First-principles data

When BaMg2Ga3 in Cmcm is calculated with r2SCAN, the number of 5p electrons per barium atom in filled states is 6.0, the barium 5p band centre (filled states only, Fermi level at zero) is -13.74 eV, the number of 4s electrons per gallium atom in filled states is 1.4, the gallium 4s band centre (filled states only, Fermi level at zero) is -6.11 eV, the number of 4p electrons per gallium atom in filled states is 2.9 and the gallium 4p band centre (filled states only, Fermi level at zero) is -2.39 eV.

We ran r2SCAN on MgHgPbSiP4 in I-4 and found that its Debye temperature from elastic constants is 287.8 K.